DFT results

When hexagonal Ni5LiGe3 (P63/mcm) is calculated with r2SCAN meta-GGA, the total magnetic moment is 0.00 μB per formula unit. We ran r2SCAN+rVV10 on In2Cr3Cl8 (P-3m1) (remark: the magnetic order is undecided) and found that its total magnetic moment is 12.00 μB per formula unit. We ran TM on tetragonal Fe2GdB2 (I4/mmm) and found that its total magnetic moment is 8.60 μB per formula unit. We ran r2SCAN+rVV10 on tetragonal Sn15Cd8MoMg8As32 (P-4) (remark: the magnetic order is undecided) and found that its total magnetic moment is 2.00 μB per formula unit.